{"compound": "Ir", "space_group": "P6₃/mmc", "method": "r2SCAN", "unit cell volume (4 atoms) [Å³]": 56.92}
{"compound": "CdMg₃S₄ (cadmium magnesium sulfide)", "space_group": "Pmm2", "method": "r2SCAN", "unit cell volume [Å³]": 186.1, "number of formula units Z": 1}
{"compound": "Y-Cu-Ga compound Y₂Cu₂Ga", "space_group": "Cmmm", "method": "BEEF-vdW", "unit cell volume [Å³]": 204.0, "number of formula units Z": 2}
{"compound": "Sr₃PbO₄ (strontium lead oxide)", "space_group": "Pm3̄m", "method": "MACE-MPA-0 (machine-learned potential)", "unit cell volume [Å³]": 142.4, "number of formula units Z": 1, "volume per atom [Å³]": 17.80}
{"compound": "Al₂GaInSc₂N₆", "space_group": "C2", "method": "PET-OMAD-S (machine-learned potential)", "unit cell volume (Z = 2) [Å³]": 245.1}
{"compound": "Bi-Rh compound Bi₂Rh", "space_group": "C2/m", "method": "HSEsol", "unit cell volume [Å³]": 141.3, "number of atoms in the cell": 6}
{"compound": "Si₇C", "space_group": "P4̄3m", "method": "PET-OMat-S (machine-learned potential)", "unit cell volume (Z = 1) [Å³]": 140.2}
{"compound": "Zr₄NbN₄ (zirconium niobium nitride)", "space_group": "I4/m", "method": "r2SCAN", "unit cell volume [Å³]": 234.2, "number of formula units Z": 2, "volume per atom [Å³]": 13.01}
{"compound": "Bi4InSe7", "space_group": "P-3m1", "method": "rev-vdW-DF2", "unit cell volume [Å³]": 340.9, "number of atoms in the cell": 12}
{"compound": "Ti₂Si₃ (titanium silicide)", "space_group": "Fmmm", "method": "r2SCAN", "unit cell volume (Z = 8) [Å³]": 585.6}
{"compound": "SnSi4C5", "space_group": "P3m1", "method": "PBE", "unit cell volume (10 atoms) [Å³]": 116.5}
{"compound": "MgWSe₄ (magnesium tungsten selenide)", "space_group": "P2/c", "method": "PET-OMat-S (machine-learned potential)", "unit cell volume (Z = 2) [Å³]": 290.2}
{"compound": "L12 Pt₃Er", "method": "vdW-DF-cx", "unit cell volume (Z = 1) [Å³]": 66.36, "volume per atom [Å³]": 16.59}
{"compound": "SiGeC₃", "space_group": "Cm", "method": "GFN1-xTB (tight binding)", "unit cell volume (20 atoms) [Å³]": 211.6, "volume per atom [Å³]": 10.58}
{"compound": "Ba₃GaGe₃ (barium gallium germanide)", "space_group": "Imm2", "method": "r2SCAN", "unit cell volume [Å³]": 431.1, "number of formula units Z": 2}
{"compound": "ZnGa2Se3Te", "space_group": "P1", "method": "r2SCAN", "unit cell volume [Å³]": 181.2, "number of atoms in the cell": 7}
{"compound": "Mg₂Nb₂S₇ (magnesium niobium sulfide)", "space_group": "C2/m", "method": "MS1", "unit cell volume [Å³]": 551.5, "number of formula units Z": 2}
{"compound": "Ti-Mo-Ru compound TiMoRu₆", "space_group": "P6̄m2", "method": "MACE-MPA-0 (machine-learned potential)", "unit cell volume (8 atoms) [Å³]": 114.9, "volume per atom [Å³]": 14.36}
{"compound": "Ca-Ag-Bi compound CaAgBi", "space_group": "Pnma", "method": "r2SCAN+rVV10", "unit cell volume (Z = 4) [Å³]": 313.3, "volume per atom [Å³]": 26.11}
{"compound": "Ti-Nb-Tl compound Ti₂NbTl", "space_group": "P4/mmm", "method": "r2SCAN", "unit cell volume [Å³]": 74.12, "number of atoms in the cell": 4}
{"compound": "Pd-Pt compound Pd₆Pt", "space_group": "C2/m", "method": "r2SCAN+rVV10", "unit cell volume (Z = 2) [Å³]": 206.5, "volume per atom [Å³]": 14.75}
{"compound": "AgVO₃ (silver vanadium oxide)", "space_group": "Pbcm", "method": "PBE", "unit cell volume (20 atoms) [Å³]": 282.4, "volume per atom [Å³]": 14.12}
{"compound": "ScMnFeC₂ (scandium manganese iron carbide)", "space_group": "I4̄m2", "method": "r2SCAN", "unit cell volume (Z = 2) [Å³]": 101.9}
{"compound": "Mn-Co-Pt-Ni compound Mn₂CoPtNi₁₂", "space_group": "I4/mmm", "method": "MACE-MPA-0 (machine-learned potential)", "unit cell volume [Å³]": 369.0, "number of formula units Z": 2}
{"compound": "Ru2Al3", "space_group": "I4/mmm", "method": "r2SCAN", "unit cell volume [Å³]": 135.2, "number of atoms in the cell": 10}
{"compound": "Cs2MnHF5", "space_group": "I4mm", "method": "PBE", "unit cell volume [Å³]": 385.8, "number of formula units Z": 2}
{"compound": "Ca4Pd5Au3", "space_group": "P2/m", "method": "r2SCAN", "unit cell volume [Å³]": 235.4, "number of formula units Z": 1}
{"compound": "Ca-Au-Mg compound Ca₂AuMg", "space_group": "P4/mmm", "method": "r2SCAN", "unit cell volume [Å³]": 105.0, "number of formula units Z": 1}
{"compound": "SiC", "space_group": "I212121", "method": "vdW-DF2", "unit cell volume (16 atoms) [Å³]": 186.5, "volume per atom [Å³]": 11.66}
{"compound": "La-Sc-Pd compound LaScPd₂", "space_group": "R3̄m", "method": "r2SCAN", "unit cell volume (hexagonal axes) [Å³]": 271.6, "number of formula units Z": 3}
{"compound": "Cu₂MgCl₄ (copper magnesium chloride)", "space_group": "I4̄2m", "method": "HSE06", "unit cell volume (14 atoms) [Å³]": 328.3}
{"compound": "CaMn2O4", "space_group": "Pbcm", "method": "PBE+D3", "unit cell volume [Å³]": 305.2, "number of atoms in the cell": 28}